Calculated properties

MgTiZnGa in Pmmm was studied in r²SCAN, where its logarithmic volume derivative of the magnetic moment equals 2.71 and its hydrostatic bulk modulus equals 90.0 GPa.

Within r²SCAN+U, Mn2Ca3Si3O12 in I4_1/a, no. 88 (at 600 K) is found to have a κL of 2.1 W/(m K), a lattice thermal conductivity κl in the absence of isotopic disorder of 2.1 W/(m K), a κ_lat (grain size 100 nm) of 2.0 W/(m K), a phonon thermal diffusivity of 0.64 mm²/s, a volumetric specific heat at constant volume of 3.37 MJ/(m³ K) and an anharmonic phonon linewidth as a percentage of phonon frequency (weighted by heat capacity) of 4.0.

InPd4MgSc2 in P4/mmm, no. 123 was studied in r²SCAN, where its Vzz at the Mg nucleus equals 0.15 ×10²¹ V/m², its η of the EFG at Mg equals 0.00, its Mg NQCC (absolute value) equals 0.740 MHz, its max. NQR freq. (Mg) equals 0.222 MHz, its Vzz at the Pd nucleus equals 1.65 ×10²¹ V/m² and its η of the EFG at Pd equals 0.61.

Within r²SCAN+SOC, AgAsS2 in R-3, no. 148 is found to have a ratio of electrical conductivity to relaxation time at 900 K without doping of 0.00058 ×10¹⁸ per Ω m s.